Computed values

[Boltzmann equation in PBEsol] bismuth oxysulfide [Pnnm, orthorhombic], temperature: 300: average lattice thermal conductivity at 300 K from the Boltzmann transport equation (PBEsol) = 2.26 W/(m K), lowest directional κL at 300 K from the PBEsol phonon Boltzmann transport equation = 1.52 W/(m K), lattice thermal conductivity anisotropy κ_max/κ_min at 300 K (PBEsol, BTE) = 1.74, mean frequency-normalised phonon broadening at 300 K from Boltzmann transport with the PBEsol functional = 6.23 %, coherence fraction κC/κL at 300 K (PBEsol, BTE) = 13.02 %